First-principles data

BAl<sub>2</sub>PAs<sub>2</sub> (space group I-4m2, #119)
functional: PBEsol
elastic stiffness constant C<sub>13</sub>: 64.76 GPa
elastic stiffness constant C<sub>33</sub>: 167.4 GPa
elastic stiffness constant C<sub>44</sub>: 64.16 GPa
ν (Hill average): 0.256
empirical Vickers hardness estimate: 8.098 GPa
polycrystalline P-wave velocity: 6.738 km s⁻¹

Cu<sub>2</sub>Cr<sub>3</sub>VS<sub>8</sub> (space group R-3m, #166)
functional: PBEsol
elastic stiffness constant C<sub>13</sub>: 77.17 GPa
elastic stiffness constant C<sub>33</sub>: 146.6 GPa
elastic stiffness constant C<sub>44</sub>: 32.23 GPa
maximum local spin moment: 2.563 Bohr magnetons
ν (Hill average): 0.345
polycrystalline P-wave velocity: 5.982 km s⁻¹

LiHg<sub>2</sub>TlS<sub>4</sub> (space group I-42m, #121)
functional: SG4
elastic stiffness constant C<sub>13</sub>: 39.40 GPa
elastic stiffness constant C<sub>33</sub>: 56.56 GPa
elastic stiffness constant C<sub>44</sub>: 21.70 GPa
ν (Hill average): 0.359
polycrystalline P-wave velocity: 3.148 km s⁻¹
polycrystalline transverse sound velocity: 1.478 km s⁻¹

SrCaOTe (space group P6<sub>3</sub>mc, #186)
functional: HISS
elastic stiffness constant C<sub>13</sub>: 32.20 GPa
elastic stiffness constant C<sub>33</sub>: 79.34 GPa
elastic stiffness constant C<sub>44</sub>: 25.26 GPa
ν (Hill average): 0.306
polycrystalline P-wave velocity: 4.147 km s⁻¹
polycrystalline transverse sound velocity: 2.191 km s⁻¹

CdB<sub>2</sub>PbO<sub>6</sub> (space group R-3, #148)
functional: PBEsol
elastic stiffness constant C<sub>13</sub>: 90.90 GPa
elastic stiffness constant C<sub>33</sub>: 134.8 GPa
elastic stiffness constant C<sub>44</sub>: 44.34 GPa
ν (Hill average): 0.328
polycrystalline P-wave velocity: 5.492 km s⁻¹
polycrystalline transverse sound velocity: 2.778 km s⁻¹

CaLaAsTe (space group R3m, #160)
functional: PBEsol
elastic stiffness constant C<sub>13</sub>: 35.88 GPa
elastic stiffness constant C<sub>33</sub>: 77.66 GPa
elastic stiffness constant C<sub>44</sub>: 38.44 GPa
ν (Hill average): 0.251
polycrystalline P-wave velocity: 4.198 km s⁻¹
polycrystalline transverse sound velocity: 2.422 km s⁻¹

ScZr<sub>3</sub> (space group P-6m2, #187)
functional: PBEsol
elastic stiffness constant C<sub>13</sub>: 57.33 GPa
elastic stiffness constant C<sub>33</sub>: 155.6 GPa
elastic stiffness constant C<sub>44</sub>: 34.23 GPa
orientationally averaged unscreened plasma frequency: 3.063 eV
basal-plane Drude plasma energy ħω_p: 3.330 eV
intraband plasma frequency ω<sub>p</sub> (E ∥ c): 2.441 eV

ScHfP2 (space group R-3m)
functional: PBEsol
elastic stiffness constant C<sub>13</sub>: 89.99 GPa
elastic stiffness constant C<sub>33</sub>: 199.0 GPa
elastic stiffness constant C<sub>44</sub>: 108.5 GPa
orientationally averaged unscreened plasma frequency: 5.522 eV
basal-plane Drude plasma energy ħω_p: 5.635 eV
intraband plasma frequency ω<sub>p</sub> (E ∥ c): 5.290 eV

Co<sub>4</sub>LiIn<sub>3</sub> (space group P4/mmm, #123)
functional: PBEsol
elastic stiffness constant C<sub>13</sub>: 104.8 GPa
elastic stiffness constant C<sub>33</sub>: 220.7 GPa
elastic stiffness constant C<sub>44</sub>: 72.85 GPa
maximum local spin moment: 1.157 Bohr magnetons
ν (Hill average): 0.355
polycrystalline P-wave velocity: 4.503 km s⁻¹

MoVS<sub>3</sub>Se (space group P3m1, #156)
functional: rVV10
elastic stiffness constant C<sub>13</sub>: 14.09 GPa
elastic stiffness constant C<sub>33</sub>: 54.90 GPa
elastic stiffness constant C<sub>44</sub>: 11.17 GPa
maximum local spin moment: 0.773 Bohr magnetons
ν (Hill average): 0.261